Calculated properties

## ZnZrO3 (zinc zirconium oxide) in No. 167, holes in the valence band
r2SCAN + spin-orbit coupling results
Seebeck coefficient α for a doping density of 1e+18/cm³ at 300 K: 686 μV/K
Seebeck coefficient α for a doping density of 1e+19/cm³ at 300 K: 488 μV/K
Seebeck coefficient α for a doping density of 1e+20/cm³ at 300 K: 295 μV/K
Seebeck coefficient α for a doping density of 1e+21/cm³ at 300 K: 134 μV/K